Computed values

| Formula | Symmetry | System | Functional | Remark | Result |
|---|---|---|---|---|---|
| K2TlNpCl6 | P2_1/c, monoclinic | - | r2SCAN+rVV10 | - | magnetic moment per atom 0.40 μB/atom |
| ordered In0.25Al0.75Sb0.25As0.75 | Pmm2, orthorhombic | - | B3PW91 | - | computed minimum direct energy gap 1.911 eV |
| amorphous HfO2 | - | interstitial O, mean over sites, Fermi level at the valence band's top, against O2 molecules | r²SCAN | the same calculation in HSE06 failed its lab check; a learned potential made the glass | formation energy of the +1 charge state 0.41 eV; formation energy of the 0 charge state 0.67 eV; formation energy of the -1 charge state 1.86 eV; formation energy of the -2 charge state 2.67 eV |
| C13H10FNO4S | Pc, monoclinic | - | r2SCAN+rVV10 | - | magnitude of e²qQ/h at the S site 2.41 MHz; highest zero-field quadrupole resonance frequency of the S nuclei 1.26 MHz; main component Vzz of the EFG tensor at F 27.4 ×10²¹ V/m²; ηQ(F) 0.24 |
| HfCuZn2 | F-43m | - | r²SCAN | - | EPC constant λ 0.418; mean free path of electrons at room temperature 7.254 nm |
| Sr2ZnMnO2S2 | P3m1, trigonal | - | r²SCAN | - | pressure derivative of the band gap 34.0 meV/GPa; computed band gap volume deformation potential -2.29 eV; computed hydrostatic deformation potential of the lowest direct gap (dE/d ln V) -2.43 eV; d ln M/d ln V 0.15; bulk modulus 67.3 GPa |
| RbNaUBr6 | P-31c, trigonal | - | r2SCAN+U | - | electron effective mass in the ab plane 27 m_0 |
| Zr2Ir5Al | Pbam | - | r²SCAN | - | Zr 4d orbital occupancy per atom 3.0; Zr 4d-band center vs. EF (occupied states) -3.53 eV; Ir 5d orbital occupancy per atom 8.0; Ir 5d-band center vs. EF (occupied states) -3.10 eV; Al 3p orbital occupancy per atom 2.3; Al 3p-band center vs. EF (occupied states) -3.87 eV |